{"formula": "FeGa", "sg": "R-3m", "case": "(02-21) slab, top layer Fe, then Ga", "xc": "DFT (r2SCAN)", "work function [eV]": 4.4}
{"formula": "FeIr3", "sg": "I4/mmm", "case": "(112) slab", "xc": "DFT (r2SCAN)", "work function [eV]": 5.2}
{"formula": "Mg5Rh4Ga2", "sg": "P-1", "case": "(001) surface, 14.9 Å film", "xc": "v2-sregTM", "work function [eV]": 4.4}
{"formula": "Bi8Se3", "sg": "R-3m", "case": "(0001) slab, top layer Bi, then Bi and Se", "xc": "r²SCAN+rVV10", "work function [eV]": 4.5}
{"formula": "Mo2TeSe2S", "sg": "P3m1", "case": "(0001) surface, ending in Se over Mo, Se and S", "xc": "r²SCAN+rVV10", "work function [eV]": 5.1}
{"formula": "LaPt", "sg": "Cmcm", "case": "(010) surface, ending in La over Pt", "xc": "DFT (r2SCAN)", "work function [eV]": 2.5}
{"formula": "LaIr3", "sg": "R-3m", "case": "(0001) slab, top layer Ir, then La", "xc": "DFT (r2SCAN)", "work function [eV]": 3.2}
{"formula": "CaYRh2Zn", "sg": "Imm2", "case": "(011) slab, top layer Zn, then Rh and Y", "xc": "DFT (r2SCAN)", "work function [eV]": 4.1}
{"formula": "2H-gold", "case": "(11-20) slab, 7.2 Å thin film", "lab value": "Au (phase not stated): work function = 5.1 eV (clean surface in vacuum)", "xc": "DFT-PBEsol", "remark": "doubtful: the k-mesh, or the interpolation on it, may be too coarse", "work function [eV]": 5.1}
{"formula": "PrRu4B4", "sg": "P42/n", "case": "(100) surface", "xc": "DFT (r2SCAN)", "work function [eV]": 3.4}
{"formula": "Pd2Ni", "case": "slab cut parallel to the (001) plane, approx. thickness: 12 Å, orientation: {110} (parent cubic basis), substitution: Pt for outermost Pd", "xc": "DFT-PBEsol", "work function [eV]": 5.3}
{"formula": "TiNbMo2N4", "sg": "P-6m2", "case": "(11-20) slab, 7.1 Å thin film", "xc": "DFT (r2SCAN)", "work function [eV]": 3.8}